Calculated properties

Compound & Symmetry & System & Theory & Mean atomic volume [Å^3/atom] \\
\hline
LiCu$_2$N$_2$ & No. 139 & - & GGA-PBEsol & 9 \\
Zn$_4$Ga$_3$Al$_4$ & No. 38 & - & r²SCAN & 17 \\
Sc7Ni2Te2 & Imm2 & +3% uniaxial strain along [100] & GGA-PBEsol & 21 \\
ordered Sn$_{0.25}$Ge$_{0.625}$Si$_{0.125}$ & No. 156 & -1.5% [0001] uniaxial strain & GGA-PBEsol & 25 \\
V4CrRu3 & Pmmm & - & r²SCAN & 13 \\
Li$_2$MgGeSe$_4$ & No. 82 & - & HSE & 24 \\
Na$_3$Mn$_2$ZrSe$_6$ & No. 12 & - & r²SCAN & 22 \\
GeSiC$_3$ & No. 44 & 7.5 GPa & r²SCAN & 10 \\
Sr$_4$CuAuAs$_2$ & No. 123 & P4/mmm ordered phase, 100% dissimilar pairs & GGA-PBEsol & 26 \\
YSbBr6 & C2 & - & r²SCAN+rVV10 & 34 \\
SrYb(CN$_2$)Br$_2$ & No. 8 & - & r²SCAN & 21 \\
PbSn$_2$Mg$_2$Te$_5$ & No. 107 & +3% [110] uniaxial strain & r²SCAN & 32 \\
BaAgScS3 & P21/m & - & r²SCAN & 23 \\
V$_3$Rh$_3$Pt$_2$ & No. 47 & - & r²SCAN & 14 \\
CdGeMoO$_6$ & No. 143 & - & r²SCAN & 12 \\
Li$_3$Mg$_2$ReO$_6$ & No. 12 & - & r²SCAN & 9 \\